Calculated properties

With r²SCAN+rVV10 with HSE06 band edges, we obtain for V_Ag in Ba2AgSb (Fm-3m, cubic) (optimal growth conditions for forming the defect) an energy of formation for net charge +1 with the electron chemical potential at the VBM of -0.41 eV and an energy of formation for net charge 0 with the electron chemical potential at the VBM of 0.07 eV. Calculations on Pm_Mg in Mg2BrCl3 (R-3m, rhombohedral) (lattice site 3a (0 0 0), growth environment most favourable for its incorporation) with r²SCAN+rVV10 with HSE06 band edges yield an energy of formation for net charge +1 with the electron chemical potential at the VBM of -3.34 eV, an energy of formation for net charge 0 with the electron chemical potential at the VBM of 1.66 eV, an energy of formation for net charge -1 with the electron chemical potential at the VBM of 7.86 eV and an energy of formation for net charge -2 with the electron chemical potential at the VBM of 14.53 eV. With r²SCAN+rVV10 with HSE06 band edges, we obtain for K_i in KDyS2 (R-3m, rhombohedral) (optimal growth conditions for forming the defect) an energy of formation for net charge +1 with the electron chemical potential at the VBM of -0.58 eV and an energy of formation for net charge 0 with the electron chemical potential at the VBM of 2.58 eV. Calculations on Cl_O in In3GaO6 (Ia-3, cubic) (optimal growth conditions for forming the defect) with r²SCAN with HSE06 band edges (remark: further charges may be stable) yield an energy of formation for net charge 0 with the electron chemical potential at the VBM of 2.01 eV. With r²SCAN+rVV10 with HSE06 band edges, we obtain for As_Se in CsAsSe2 (Pbca, orthorhombic) (8c site at fractional coordinates (0.02, 0.63, 0.72), growth optimized for forming this defect) an energy of formation for net charge +1 with the electron chemical potential at the VBM of 0.68 eV, an energy of formation for net charge 0 with the electron chemical potential at the VBM of 0.78 eV and an energy of formation for net charge -1 with the electron chemical potential at the VBM of 1.79 eV. With r²SCAN with HSE06 band edges, we obtain for S on B's site in CuBSeS (Cc) (in the growth that favours it most) an energy of formation for net charge -1 with the electron chemical potential at the VBM of 4.65 eV, an energy of formation for net charge -2 with the electron chemical potential at the VBM of 6.35 eV and an energy of formation for net charge -3 with the electron chemical potential at the VBM of 8.52 eV. With r²SCAN with HSE06 band edges, we obtain for C_N in Mg8B5N10I (Imma, orthorhombic) (16j site at (0.14, 0.12, 0.1), most favorable growth conditions for the defect) an energy of formation for net charge 0 with the electron chemical potential at the VBM of 2.08 eV and an energy of formation for net charge -1 with the electron chemical potential at the VBM of 4.17 eV. With r²SCAN with HSE06 band edges, we obtain for O_F in Y(CN2)F (P21/m, monoclinic) (equilibrated with the crystal's decomposition phases) (remark: further charges may be stable) an energy of formation for net charge 0 with the electron chemical potential at the VBM of 2.81 eV and an energy of formation for net charge -1 with the electron chemical potential at the VBM of 3.81 eV.